Simulation summary

Compound, Space group, Theory, Result
BiInO3, Pnma, SevenNet-l3i5 (machine-learned potential), unit cell volume 283.9 Å³; number of formula units Z 4
LiTiAl2, "P4/mmm, no. 123", r2SCAN, volume of the unit cell (4 atoms) 61.76 Å³
Rb2IBrF2, Cmcm, PET-MAD-S 1.6 (machine-learned potential), unit-cell volume 680.6 Å³; number of atoms in the cell 24
PrIr3B, Cm, PBEsol, conventional cell volume (Z = 12) 925.8 Å³; volume per atom 15.43 Å³
RbBiGeS4, P21/c, revPBE+D3, volume of the unit cell (28 atoms) 739.8 Å³; volume per atom 26.42 Å³
Ti2S, "P63/mmc, no. 194", r2SCAN, volume of the conventional unit cell 96.34 Å³; number of formula units Z 2; volume per atom 16.06 Å³
Zr2CSi, Pmc21, PET-MAD-S 1.6 (machine-learned potential), cell volume 117.5 Å³; number of atoms in the cell 8
WMo4, "C2/m, no. 12", PET-OMAD-S (machine-learned potential), cell volume V 154.1 Å³; number of atoms in the cell 10; volume per atom 15.41 Å³
InAl2As3, P3m1, PBE, cell volume V (Z = 1) 152.4 Å³; volume per atom 25.41 Å³
Sc5NiAl4, P4/mmm, r2SCAN, unit cell volume 184.6 Å³; number of formula units Z 1
Co2NiSi6, "I4/mmm, no. 139", PET-OMAD-S (machine-learned potential), unit cell volume 226.6 Å³; number of atoms in the cell 18
LiCuS, "P63/mmc, no. 194", r2SCAN, conventional cell volume (6 atoms) 87.88 Å³; volume per atom 14.65 Å³